Simulation summary

LaNaGeSe₄ (Ama2, orthorhombic)
functional: r²SCAN+rVV10
density: 4.93 g/cm3
formation energy ΔEcp relative to the most competing phases: -4 meV per atom
cohesion energy: 4.20 eV per atom

Na5TaO5 (C2/c)
functional: r²SCAN+rVV10
density: 4.14 g/cm3
formation energy ΔEcp relative to the most competing phases: 10 meV per atom
cohesion energy: 4.79 eV per atom

CoMnO₄H (Pm, monoclinic)
functional: r²SCAN+rVV10
density: 5.44 g/cm3
formation energy ΔEcp relative to the most competing phases: 22 meV per atom
cohesion energy: 4.77 eV per atom

MoTaN₂ (P6₃/mmc, hexagonal)
functional: r2SCAN
density: 12.17 g/cm3
cohesion energy: 6.69 eV per atom
total DOS at the Fermi energy: 0.25 per eV per atom

CuNiSc₃Si (P2₁/m, monoclinic)
functional: r2SCAN
density: 4.51 g/cm3
formation energy ΔEcp relative to the most competing phases: 49 meV per atom
cohesion energy: 4.75 eV per atom
total DOS at the Fermi energy: 0.60 per eV per atom

Ru₂VTa (Fm3̄m, cubic)
functional: r2SCAN
density: 12.15 g/cm3
cohesion energy: 6.65 eV per atom
total DOS at the Fermi energy: 0.217 per eV per atom

β-strontium bromide
functional: r2SCAN
density: 4.05 g/cm3
formation energy ΔEcp relative to the most competing phases: 11 meV per atom
cohesion energy: 3.89 eV per atom
lab value: SrBr2 (P4/n): density 4.22 g/cm³ (288 to 298 K), cohesive energy 3.83 eV per atom (heats of formation)

AcLuS₃ (Cmcm, orthorhombic)
functional: r²SCAN+rVV10
density: 6.76 g/cm3
formation energy ΔEcp relative to the most competing phases: 10 meV per atom
cohesion energy: 6.02 eV per atom

CsAlI4 (P212121)
functional: r2SCAN
density: 3.58 g/cm3
formation energy ΔEcp relative to the most competing phases: 12 meV per atom
cohesion energy: 2.74 eV per atom

ScPdBe (Pnma)
functional: r2SCAN
density: 5.89 g/cm3
cohesion energy: 4.59 eV per atom
total DOS at the Fermi energy: 0.49 per eV per atom

ussingite (Na₂AlSi₃O₉H)
functional: r2SCAN
density: 2.53 g/cm3
formation energy ΔEcp relative to the most competing phases: -2 meV per atom
cohesion energy: 5.73 eV per atom
lab value: density 2.53 g/cm³ (ussingite, calculated from X-ray cell)

SnBeO₃ (R3̄c, rhombohedral)
functional: PBE
density: 5.59 g/cm3
formation energy ΔEcp relative to the most competing phases: 90 meV per atom
cohesion energy: 5.23 eV per atom

KCsP₃ (Fmmm, orthorhombic)
functional: LAK
density: 2.68 g/cm3

La2ZnO4 (I4/mmm)
functional: r²SCAN+rVV10
density: 7.06 g/cm3
cohesion energy: 6.17 eV per atom

AlGaSc₂N₄ (R3m, rhombohedral)
functional: PBEsol
density: 5.028 g/cm3
mean distance to the closest neighbouring atom: 2.138 angstrom
cell length a: 3.058 angstrom
length of lattice vector c: 29.69 angstrom
average distance from the Ga site to its 6 nearest neighbors: 2.140 angstrom

CaAgSnF (P4/nmm), no spin
functional: r2SCAN
density: 5.73 g/cm3
cohesion energy: 3.96 eV per atom
total DOS at the Fermi energy: 0.198 per eV per atom

KGeSiH (C2/m, monoclinic)
functional: r2SCAN
density: 2.81 g/cm3
formation energy ΔEcp relative to the most competing phases: 12 meV per atom
cohesion energy: 3.11 eV per atom

BeCu₂ (Pnma, orthorhombic), NSP calculation
functional: r2SCAN
density: 7.37 g/cm3
cohesion energy: 3.92 eV per atom
total DOS at the Fermi energy: 0.25 per eV per atom

SrSbI (P4/nmm, tetragonal)
functional: optB86b-vdW
density: 5.59 g/cm3
total DOS at the Fermi energy: 0.183 per eV per atom

B2 VRu (Pm-3m)
functional: PBE
density: 9.28 g/cm3
formation energy ΔEcp relative to the most competing phases: -11 meV per atom
cohesion energy: 6.30 eV per atom
total DOS at the Fermi energy: 1.43 per eV per atom

Rb2NaNiO3 (Amm2)
functional: r2SCAN
density: 3.95 g/cm3
formation energy ΔEcp relative to the most competing phases: 114 meV per atom
cohesion energy: 3.46 eV per atom

PtSe₂ (platinum diselenide) (Fd3̄m, cubic)
functional: r2SCAN
density: 8.18 g/cm3
formation energy ΔEcp relative to the most competing phases: -112 meV per atom
cohesion energy: 4.04 eV per atom
lab value: PtSe2 (P-3m1): density 9.53 g/cm³

GdLiCl₄ (I4₁/a, tetragonal)
functional: r²SCAN+rVV10
density: 3.75 g/cm3
formation energy ΔEcp relative to the most competing phases: 10 meV per atom
cohesion energy: 4.35 eV per atom

CrTlS₂ (R3̄m, rhombohedral)
functional: r²SCAN+rVV10
density: 6.53 g/cm3
formation energy ΔEcp relative to the most competing phases: 9 meV per atom
cohesion energy: 3.91 eV per atom
total DOS at the Fermi energy: 0.03 per eV per atom